Computed values

With r2SCAN+rVV10, we obtain for BiCu2Se3 (Cc) a normalized first moment of the occupied Se 4p projected density of states about EF of -3.29 eV.
With r2SCAN+rVV10, we obtain for Bi₅SbY₆ (C2/m) a normalized first moment of the occupied Sb 5s projected density of states about EF of -9.33 eV, an antimony 5p occupation number per atom of 3.9 and a normalized first moment of the occupied Sb 5p projected density of states about EF of -2.47 eV.
Calculations on As₂CaLaNi₂ (P3̄m1) with DFT (r2SCAN) yield a normalized first moment of the occupied As 4s projected density of states about EF of -11.10 eV, an arsenic 4p occupation number per atom of 4.2 and a normalized first moment of the occupied As 4p projected density of states about EF of -3.20 eV.
With r2SCAN+rVV10, we obtain for Ca₂LaSr₃Te₆ (C2/m) a normalized first moment of the occupied Te 5p projected density of states about EF of -3.69 eV.
With DFT (r2SCAN), we obtain for Y6P3TeS2 (C2/m) a normalized first moment of the occupied Te 5p projected density of states about EF of -4.27 eV, a sulfur 3p occupation number per atom of 4.8 and a normalized first moment of the occupied S 3p projected density of states about EF of -4.92 eV.
With r2SCAN+rVV10, we obtain for Y4AsPTe2 (P2/m) a normalized first moment of the occupied P 3p projected density of states about EF of -3.41 eV, a tellurium 5s occupation number per atom of 1.6, a normalized first moment of the occupied Te 5s projected density of states about EF of -12.40 eV, a tellurium 5p occupation number per atom of 4.6 and a normalized first moment of the occupied Te 5p projected density of states about EF of -4.01 eV.
With r2SCAN+rVV10, we obtain for Ir₂SnTe₆ (C2/m) a normalized first moment of the occupied Te 5s projected density of states about EF of -11.86 eV, a tellurium 5p occupation number per atom of 4.1 and a normalized first moment of the occupied Te 5p projected density of states about EF of -3.62 eV.
With DFT (r2SCAN), we obtain for Li₃Sb₂Yb (P3̄m1) a normalized first moment of the occupied Sb 5p projected density of states about EF of -1.69 eV.
With r2SCAN+rVV10, we obtain for La₃MgSr₃Te₈ (R3̄m) a normalized first moment of the occupied Te 5p projected density of states about EF of -3.25 eV.
Calculations on BaSn₂Te₄ (I422) with r2SCAN+rVV10 yield a normalized first moment of the occupied Te 5s projected density of states about EF of -11.43 eV, a tellurium 5p occupation number per atom of 4.5 and a normalized first moment of the occupied Te 5p projected density of states about EF of -2.86 eV.
Calculations on BiGa (C2/m) with r2SCAN+rVV10 yield a normalized first moment of the occupied Bi 6p projected density of states about EF of -2.73 eV.
Calculations on BS₄Se₃Y₈ (R3̄m) with DFT (r2SCAN) yield a normalized first moment of the occupied S 3p projected density of states about EF of -5.21 eV.
Calculations on Ba₃LaS₄ (P2/c) with r2SCAN+rVV10 yield a normalized first moment of the occupied S 3p projected density of states about EF of -3.93 eV.
Calculations on AsLa₂Si (Cmcm) with r2SCAN+rVV10 yield a normalized first moment of the occupied As 4s projected density of states about EF of -10.21 eV, an arsenic 4p occupation number per atom of 3.7 and a normalized first moment of the occupied As 4p projected density of states about EF of -2.29 eV.